First-principles data

* monoclinic YS2 (C2/m): r²SCAN magnetic moment 0.00 μB per atom
* K5Ag6TbCu2F32 (C2): derived from DFT (r²SCAN) (remark: 4f levels left out) Eg (r2SCAN starting point of G0W0) 1.88 eV
* trigonal AlAg2Y3(10-10) surface (P-3m1), 13.1-Å-thick slab: r²SCAN vacuum work function 2.96 eV
* trigonal In4Bi2S9 (P-3c1), interstitial sulfur (S_i), Δμ at the growth limit of lowest defect ΔHf: r²SCAN with HSE06 band edges (remark: further charges may be stable) defect formation energy at the valence band maximum (q = -2) 4.31 eV
* β-Ga2O3, beryllium-nitrogen pair (Be_Ga–N_O): HSE06 (remark: the host may rearrange around Be_Ga–N_O(+3)) spin magnetic moment in the +3 charge state 1 Bohr magnetons
* triclinic Bi2SrB4O10 (P-1): r²SCAN hole effective mass along a direction 13° from [11−1] 2.3 m₀, hole effective mass along a direction 14° from [101] 4.3 m₀, hole mass mh at 25° off the b-axis 7.2 m₀
* orthorhombic Y2BaTe4 (Pnma): r²SCAN+rVV10 shifted to the HSE06 gap n(0) 2.73, high-frequency dielectric constant 7.46, index of refraction n for 589 nm light 3.15, long-wavelength birefringence 0.054, double refraction for 589 nm light 0.138, direct absorption edge (α = 1 μm⁻¹) 2.15 eV
* hexagonal Co5MnGe3(0001) surface (P63/mcm): r²SCAN (remark: perhaps lowered by a distortion) surface energy per unit area 1.24 J/m2